r²SCAN+rVV10 gives PdC10N2H10Cl6 (P-1) a m_e* (DOS) of 4.6 mₑ, an effective density of states for electrons at T = 300 K of 2.5e+20 cm^-3, an energy separation to the next conduction band of 0.26 eV, a hole DOS mass m_dh of 18 mₑ, a valence-band effective DOS at 300 K of 2e+21 cm^-3 and an energy separation between the two highest valence bands of 0.01 eV.

r²SCAN with HSE06 band edges predicts that a substitutional neodymium impurity at the tin site in Al₄SnO₇ (Pmn2₁, orthorhombic) (remark: further charges may be stable) has a zero-phonon line for hole capture in charge state 0 of 3.52 eV, a relaxation energy for hole capture in charge state 0 of 1.52 eV, a mean phonon energy ħω for hole capture at q = 0 of 45 meV, a Huang–Rhys factor (lower bound) for hole capture in the 0 charge state of 33.9, a classical NMP hole-capture barrier (initial charge state 0) of 0.66 eV and a photoluminescence peak energy for radiative recombination of a valence-band hole with the defect in charge state 0 of 2.00 eV.

r²SCAN+rVV10 gives CsAcMnS₄ (P2₁/m) an energy above the convex hull of 96 meV per atom, a cohesive energy of the solid of 4.46 eV atom⁻¹, a density ρ of 4.43 g/cm3 and an energy of formation including the spin-orbit interaction of -1.549 eV atom⁻¹.

PET-MAD-S 1.6 (machine-learned potential) gives Au₂ZnSnS₃Te (Cm) a lowest zone-center optical phonon frequency (negative if imaginary) of 32.83 cm^-1.

r²SCAN+rVV10 predicts that Fe(110)/NaCl(001) (remark: this method failed a lab check: a work of adhesion's change between two substrates) has a work of interfacial separation per unit area of 0.47 J/m², a work of adhesion (limited to the metal's work of cohesion) of 0.47 J/m² and a Young–Dupré contact angle of 146 degrees.

r2SCAN meta-GGA gives Cu₂MgO₄ (Fd3̄m) a nearest-neighbour bond length d(Mg–O) of 1.96 Å and a nearest-neighbour bond length d(Cu–O) of 1.98 Å.

r²SCAN+SOC predicts that holes in SrSnSiS4 (P21/m) has a Seebeck coefficient at 600 K and a carrier concentration of 1e+18 cm⁻³ of 676 uV/K, a Seebeck coefficient at 600 K and a carrier concentration of 1e+19 cm⁻³ of 479 uV/K, a Seebeck coefficient at 600 K and a carrier concentration of 1e+20 cm⁻³ of 288 uV/K and a Seebeck coefficient at 600 K and a carrier concentration of 1e+21 cm⁻³ of 132 uV/K.

HSE06+SOC gives electrons in K2GeSe3 (P-1) a Seebeck coefficient at 300 K and a carrier concentration of 1e+18 cm⁻³ of -567 uV/K, a Seebeck coefficient at 300 K and a carrier concentration of 1e+19 cm⁻³ of -369 uV/K, a Seebeck coefficient at 300 K and a carrier concentration of 1e+20 cm⁻³ of -179 uV/K and a Seebeck coefficient at 300 K and a carrier concentration of 1e+21 cm⁻³ of -49 uV/K.

r²SCAN+SOC predicts that hole-type charge carriers in SrCl₂·6H₂O (P321) has a Seebeck coefficient at 300 K and a carrier concentration of 1e+18 cm⁻³ of 693 uV/K, a Seebeck coefficient at 300 K and a carrier concentration of 1e+19 cm⁻³ of 495 uV/K, a Seebeck coefficient at 300 K and a carrier concentration of 1e+20 cm⁻³ of 299 uV/K and a Seebeck coefficient at 300 K and a carrier concentration of 1e+21 cm⁻³ of 119 uV/K.

r2SCAN meta-GGA predicts that YMnAl₅ (P4/mmm) (remark: metallic, and in good metals electrons carry most of the heat) has a K/G of 1.25, a longitudinal speed of sound of 6.74 km s⁻¹, a transverse sound velocity of 4.19 km s⁻¹, a v_m of 4.62 km s⁻¹, a Debye temperature θ_D of 523 K and a minimal lattice thermal conductivity (k_min) of 1.2 W/(m K).

r2SCAN meta-GGA predicts that Zr₂NiPdCu₂Al₂ (P4̄m2) has a Zr 4d partial density of states at the Fermi level per eV per Zr atom of 0.65, a Ni 3d partial density of states at the Fermi level per eV per Ni atom of 0.44, a Pd 4d partial density of states at the Fermi level per eV per Pd atom of 0.16, a Cu 3d partial density of states at the Fermi level per eV per Cu atom of 0.14 and an Al 3p partial density of states at the Fermi level per eV per Al atom of 0.27.

r2SCAN meta-GGA gives tetragonal platinum(II) sulfide (+0.75% biaxial strain in the (001) plane) a lowest zone-center optical phonon frequency (negative if imaginary) of 107.7 cm^-1.

r2SCAN meta-GGA predicts that Ca₄GeN₄ (P2₁/c) has a root-mean-square displacement of nitrogen atoms along a at 298 K of 0.087 Å, an rms displacement of N along the b axis at 298 K of 0.080 Å and an rms displacement of N along c at 298 K of 0.088 Å.

r2SCAN meta-GGA gives mixed-valence perovskite CsAuBr₃ (-1.6% biaxial strain in the (001) plane) a strain component in the direction normal to (001) of 0.489 %.

r2SCAN meta-GGA gives Mg₆Rh₅Zn (Immm) an elastic constant C44 of 79.8 GPa, an elastic constant C55 of 40.6 GPa and an elastic constant C66 of 76.6 GPa.

r2SCAN meta-GGA gives Ir2InAl (P4/mmm) an Ir 5d partial density of states at the Fermi level per eV per Ir atom of 0.43, an In 5s partial density of states at the Fermi level per eV per In atom of 0.015, an In 5p partial density of states at the Fermi level per eV per In atom of 0.13 and an Al 3p partial density of states at the Fermi level per eV per Al atom of 0.098.